Simulation summary

a Ta(111) contact to ML MoSi$_{2}$N$_{4}$ was studied in r2SCAN+rVV10 with HSE06 band edges (remark: this method failed a lab check: a barrier's change between two contacts, against spectra), where its Schottky barrier to the conduction band equals -0.0487 eV and its Schottky barrier to the valence band equals 2.43 eV.

Within DFT-r2SCAN, CrTa$_{2}$B$_{2}$ in P4/mbm is found to have an EFG tensor eigenvalue V$_{zz}$ for Ta of 5.55 ×10²¹ V/m², a η$_{Q}$(Ta) of 0.12, a Ta NQCC (absolute value) of 425 MHz, a max. NQR freq. (Ta) of 91.0 MHz, an EFG tensor eigenvalue V$_{zz}$ for Cr of 0.76 ×10²¹ V/m² and a η$_{Q}$(Cr) of 0.00.